Calculated properties

monoclinic KAgZn3O4 (Cm); r2SCAN; volume of the conventional unit cell (18 atoms): 242.3 Å³
tetragonal Sr2GaTaO6 (strontium gallium tantalate) (P4/mbm); HSE06; unit cell volume: 245.8 Å³; number of atoms in the cell: 20